Computed values

r²SCAN gives BaSb₂B₄O₁₂ (C2/c) an average Bader volume of Ba of 25.0 Å³, an average Bader volume of Sb of 8.6 Å³, an average Bader volume of B of 1.5 Å³ and an average Bader volume of O of 14.7 Å³.
r²SCAN predicts that Pd₄YSi₂ (P4₂/mnm) has an average Bader volume of Y of 14.8 Å³, an average Bader volume of Pd of 18.0 Å³ and an average Bader volume of Si of 13.5 Å³.
r²SCAN predicts that AuPd₉Mn₂ (P4/mmm) has an average Bader volume of Mn of 10.8 Å³, an average Bader volume of Pd of 15.8 Å³ and an average Bader volume of Au of 17.2 Å³.
r²SCAN predicts that HfMo2Be9 (R-3m) has an average Bader volume of Hf of 13.9 Å³, an average Bader volume of Mo of 18.2 Å³ and an average Bader volume of Be of 7.9 Å³.
r²SCAN gives AlAg₄La (Cmmm) an average Bader volume of La of 23.6 Å³, an average Bader volume of Ag of 21.5 Å³ and an average Bader volume of Al of 14.1 Å³.
r²SCAN gives V₃Se₄ (C2/m) an average Bader volume of V of 10.8 Å³ and an average Bader volume of Se of 25.9 Å³.
r²SCAN+U gives SnHfCrO₆ (P-31c) an average Bader volume of Cr of 6.8 Å³, an average Bader volume of Hf of 9.8 Å³, an average Bader volume of Sn of 10.1 Å³ and an average Bader volume of O of 12.3 Å³.
r²SCAN predicts that AlPdTm (Pnma) has an average Bader volume of Tm of 15.9 Å³, an average Bader volume of Pd of 29.4 Å³ and an average Bader volume of Al of 12.0 Å³.
r²SCAN gives Ir₈CoCr₂ (C2/m) an average Bader volume of Cr of 9.0 Å³, an average Bader volume of Co of 9.5 Å³ and an average Bader volume of Ir of 15.4 Å³.
r²SCAN gives ZrPd3Zn2 (P4/mmm) an average Bader volume of Zr of 14.4 Å³, an average Bader volume of Pd of 18.2 Å³ and an average Bader volume of Zn of 11.4 Å³.
r²SCAN+U predicts that RuCuO₄ (Pnc2) has an average Bader volume of Cu of 8.2 Å³, an average Bader volume of Ru of 9.5 Å³ and an average Bader volume of O of 10.8 Å³.
r²SCAN+rVV10 predicts that LiPb2BrCl4 (C2/m) has an average Bader volume of Li of 3.9 Å³, an average Bader volume of Pb of 22.9 Å³, an average Bader volume of Br of 31.8 Å³ and an average Bader volume of Cl of 29.2 Å³.
r²SCAN gives AlAu (Pnma) an average Bader volume of Au of 27.2 Å³ and an average Bader volume of Al of 7.3 Å³.
r²SCAN predicts that Sn₂AgMg₈ (C2/m) has an average Bader volume of Mg of 9.6 Å³, an average Bader volume of Ag of 56.8 Å³ and an average Bader volume of Sn of 55.7 Å³.
r²SCAN+U gives VMnSb₂O₈ (Cmmm) an average Bader volume of Mn of 7.8 Å³, an average Bader volume of V of 8.0 Å³, an average Bader volume of Sb of 9.0 Å³ and an average Bader volume of O of 12.5 Å³.
r²SCAN gives InCuTeO₆ (P4₂nm) an average Bader volume of Cu of 7.9 Å³, an average Bader volume of In of 11.1 Å³, an average Bader volume of Te of 8.7 Å³ and an average Bader volume of O of 12.4 Å³.
r²SCAN+rVV10 predicts that Ag3BiSe3 (R3c) has an average Bader volume of Ag of 20.7 Å³, an average Bader volume of Bi of 25.8 Å³ and an average Bader volume of Se of 26.7 Å³.
r²SCAN+rVV10 gives In₂BiRbBr₆ (R3) an average Bader volume of Rb of 28.8 Å³, an average Bader volume of Bi of 22.6 Å³, an average Bader volume of In of 35.2 Å³ and an average Bader volume of Br of 40.6 Å³.
r²SCAN gives Zn₈Au₃Cu₃ (P-1) an average Bader volume of Cu of 12.9 Å³, an average Bader volume of Au of 21.1 Å³ and an average Bader volume of Zn of 13.4 Å³.
r²SCAN predicts that Cu2AuGe (Pnma) has an average Bader volume of Cu of 12.0 Å³, an average Bader volume of Au of 19.2 Å³ and an average Bader volume of Ge of 15.1 Å³.
r²SCAN+U gives Rb3CaNi2F9 (P-3m1) an average Bader volume of Rb of 22.6 Å³, an average Bader volume of Ca of 11.1 Å³, an average Bader volume of Ni of 8.8 Å³ and an average Bader volume of F of 13.8 Å³.
r²SCAN+rVV10 predicts that BaLaPt2Sb2 (P-3m1) has an average Bader volume of Ba of 27.4 Å³, an average Bader volume of La of 21.6 Å³, an average Bader volume of Pt of 28.4 Å³ and an average Bader volume of Sb of 29.1 Å³.
r²SCAN gives Pt₂Mg₈Ge (Immm) an average Bader volume of Mg of 6.9 Å³, an average Bader volume of Pt of 52.0 Å³ and an average Bader volume of Ge of 45.5 Å³.
r²SCAN predicts that V₅TlS₈ (Cm) has an average Bader volume of Tl of 26.9 Å³, an average Bader volume of V of 9.5 Å³ and an average Bader volume of S of 22.7 Å³.
r²SCAN gives parkerite-type Bi₂Rh₃Se₂ an average Bader volume of Rh of 17.4 Å³, an average Bader volume of Bi of 24.5 Å³ and an average Bader volume of Se of 23.8 Å³.
r²SCAN gives Ag₃F₄ (I4/mmm) an average Bader volume of Ag of 16.5 Å³ and an average Bader volume of F of 13.4 Å³.
r²SCAN predicts that Sn₂AlCa (I4/mmm) has an average Bader volume of Ca of 15.4 Å³, an average Bader volume of Al of 15.2 Å³ and an average Bader volume of Sn of 37.2 Å³.
r²SCAN predicts that Zn₂Mo (Fd-3m) has an average Bader volume of Mo of 16.7 Å³ and an average Bader volume of Zn of 12.2 Å³.
r²SCAN+rVV10 predicts that C₁₈H₁₈CoN₄O₆ (P-1) has an average Bader volume of N of 13.3 Å³, an average Bader volume of H of 5.0 Å³, an average Bader volume of Co of 9.1 Å³, an average Bader volume of C of 10.1 Å³ and an average Bader volume of O of 15.7 Å³.
r²SCAN gives IrHgTlF₆ (P-31c) an average Bader volume of Tl of 31.7 Å³, an average Bader volume of Hg of 21.6 Å³, an average Bader volume of Ir of 14.2 Å³ and an average Bader volume of F of 15.6 Å³.
r²SCAN+rVV10 predicts that sodium yttrium bromide (P2₁/c) has an average Bader volume of Na of 10.0 Å³, an average Bader volume of Y of 14.6 Å³ and an average Bader volume of Br of 40.3 Å³.
r²SCAN predicts that indium monosulfide (I4/mmm) has an average Bader volume of In of 19.3 Å³ and an average Bader volume of S of 25.3 Å³.